{"compound": "In4Al2NP5", "space_group": "Pm, monoclinic", "method": "HISS", "volume of the unit cell (12 atoms) [Å³]": 259.3}
{"compound": "Li4MnW3O12", "space_group": "P2", "method": "r2SCAN+U", "unit cell volume (20 atoms) [Å³]": 220.8}